First-principles data

Calculations on a Se-site vacancy (V_{Se}) in triclinic CsSnSe3 (cesium tin selenide) (space group P-1) (lattice site 2i, frac. coords [0.19, 0.62, 0.61]) with r²SCAN+rVV10 with HSE06 band edges (remark: further charges may be stable; From another starting structure this defect rearranged the whole cell, so a lower form exists, its energies are upper limits, and its levels may be wrong) yield a no. of unpaired e⁻ (charge +2) of 0.00, a no. of unpaired e⁻ (charge 0) of 0.00, a no. of unpaired e⁻ (charge -1) of 1 and a no. of unpaired e⁻ (charge -2) of 0.00. Calculations on an O-site vacancy (V_{O}) in tetragonal WOF4 (space group I4) with r²SCAN+rVV10 with HSE06 band edges (remark: further charges may be stable) yield a no. of unpaired e⁻ (charge +2) of 0.00 and a no. of unpaired e⁻ (charge +1) of 1. Calculations on interstitial Y (Y_{i}) in rhombohedral Y3IrO6 (yttrium iridium oxide) (space group R-3) with r²SCAN with HSE06 band edges yield a no. of unpaired e⁻ (charge +3) of 0.00, a no. of unpaired e⁻ (charge +2) of 1, a no. of unpaired e⁻ (charge +1) of 0.00, a no. of unpaired e⁻ (charge 0) of 1 and a no. of unpaired e⁻ (charge -1) of 0.00. With r²SCAN with HSE06 band edges, we obtain for O vacancy in Ba3In4O9 (space group R32) (site 9d at 0.46 0 0) (remark: further charges may be stable; The perfect crystal gains by a distortion that a defect or a carrier set off in another calculation, so it is probably unstable at 0 K, and these numbers are for the undistorted form) a no. of unpaired e⁻ (charge +2) of 0.00, a no. of unpaired e⁻ (charge +1) of 1 and a no. of unpaired e⁻ (charge 0) of 0.00. Calculations on a Si-on-As substitution (Si_{As}) in cristobalite-type BAsO4 with r²SCAN with HSE06 band edges (remark: further charges may be stable) yield a no. of unpaired e⁻ (charge 0) of 1 and a no. of unpaired e⁻ (charge -1) of 0.00. With r²SCAN+rVV10 with HSE06 band edges, we obtain for Co on Cd's site in Cd3SeS2 (space group Fdd2) (site 16b at 0.01 0.08 0.5) (remark: further charges may be stable) a no. of unpaired e⁻ (charge +1) of 4 and a no. of unpaired e⁻ (charge 0) of 3. With r²SCAN+rVV10 with HSE06 band edges, we obtain for a Bi antisite on the Ga site (Bi_{Ga}) in orthorhombic Bi3GaS6 (bismuth gallium sulfide) (space group Cmc21) (remark: further charges may be stable) a no. of unpaired e⁻ (charge +2) of 0.00, a no. of unpaired e⁻ (charge +1) of 1 and a no. of unpaired e⁻ (charge 0) of 0.00. Calculations on a Ti-on-Al substitution (Ti_{Al}) in wurtzite AlN with r²SCAN with HSE06 band edges yield a no. of unpaired e⁻ (charge +1) of 0.00, a no. of unpaired e⁻ (charge 0) of 1 and a no. of unpaired e⁻ (charge -1) of 2. Calculations on an As-site vacancy (V_{As}) in zinc-blende AlAs (space group F-43m) with r²SCAN with HSE06 band edges yield a no. of unpaired e⁻ (charge +2) of 1, a no. of unpaired e⁻ (charge +1) of 0.00, a no. of unpaired e⁻ (charge 0) of 1 and a no. of unpaired e⁻ (charge -1) of 0.00. With r²SCAN with HSE06 band edges, we obtain for a Co-on-Ga substitution (Co_{Ga}) in monoclinic SrGa2Ge2O8 (space group P21/c) (atomic position 4e: 0.43, 0.08, 0.73) (remark: further charges may be stable) a no. of unpaired e⁻ (charge +1) of 5, a no. of unpaired e⁻ (charge 0) of 4 and a no. of unpaired e⁻ (charge -1) of 3. With r²SCAN with HSE06 band edges, we obtain for a Co-on-Hf substitution (Co_{Hf}) in orthorhombic Er2HfS5 (erbium hafnium sulfide) (space group Pnma) a no. of unpaired e⁻ (charge 0) of 1, a no. of unpaired e⁻ (charge -1) of 0.00 and a no. of unpaired e⁻ (charge -2) of 3. Calculations on a Li-on-Zn substitution (Li_{Zn}) in orthorhombic Sr2ZnS3 (strontium zinc sulfide) (space group Pnma) with r²SCAN with HSE06 band edges yield a no. of unpaired e⁻ (charge +1) of 0.00, a no. of unpaired e⁻ (charge 0) of 1 and a no. of unpaired e⁻ (charge -1) of 0.00. With r²SCAN with HSE06 band edges, we obtain for a Ni-on-Ga substitution (Ni_{Ga}) in orthorhombic Ga5As3S3 (space group Pmm2) (Wyckoff position 1a (0, 0, 0)) a no. of unpaired e⁻ (charge 0) of 3, a no. of unpaired e⁻ (charge -1) of 2 and a no. of unpaired e⁻ (charge -2) of 1. Calculations on interstitial Te (Te_{i}) in tetragonal Ba2OTe (space group P4/nmm) with r²SCAN+rVV10 with HSE06 band edges yield a no. of unpaired e⁻ (charge +2) of 0.00, a no. of unpaired e⁻ (charge +1) of 1, a no. of unpaired e⁻ (charge 0) of 0.00, a no. of unpaired e⁻ (charge -1) of 1 and a no. of unpaired e⁻ (charge -2) of 0.00. Calculations on a vanadium antisite on the Cu site in sulvanite-type Cu3VTe4 with r²SCAN+rVV10 with HSE06 band edges yield a no. of unpaired e⁻ (charge +1) of 3, a no. of unpaired e⁻ (charge 0) of 4 and a no. of unpaired e⁻ (charge -2) of 2. With r²SCAN+rVV10 with HSE06 band edges, we obtain for an I-site vacancy (V_{I}) in monoclinic HfI4 (hafnium iodide) (space group C2/c) (site (0.05, 0.37, 0.12), multiplicity 8, Wyckoff letter f) a no. of unpaired e⁻ (charge +1) of 0.00 and a no. of unpaired e⁻ (charge 0) of 1.